First-principles data

compound, symmetry, method, DOS at EF [per eV per atom]
VMoP₂, "P3̄m1, #164", DFT (r2SCAN), 0.45
NbVGeC, "P3̄m1, #164", DFT (r2SCAN), 0.50
La₂Zn₄Al₃Si, "P4̄m2, #115", DFT (r2SCAN), 0.29
YFeRhGe₂, "I4̄m2, #119", DFT (r2SCAN), 0.36
La6SbSe3S2, C2/m, r²SCAN+rVV10, 0.53
TaFe, R-3m, DFT (r2SCAN), 0.77
Ba₃ZnTe₂O₉, "P3̄m1, #164", DFT (r2SCAN), 0.018
HfZrNi, "Ima2, #46", DFT (r2SCAN), 0.86
La3Cu2In7, Cmmm, DFT (r2SCAN), 0.54
ScCoP, "P2₁/m, #11", DFT (r2SCAN), 0.38
ZrV₆Sn₆, "P6/mmm, #191", DFT (r2SCAN), 0.41
LaCu5Ga7, Imm2, DFT (r2SCAN), 0.25
Fe5CoRh2, I4/mmm, DFT (r2SCAN), 0.21
LaPdAg₂In₄, "R3̄m, #166", DFT (r2SCAN), 0.43
La2Ru3PtGe4, P-4m2, DFT (r2SCAN), 0.46
LiPd₃Al, "Cmcm, #63", DFT (r2SCAN), 0.25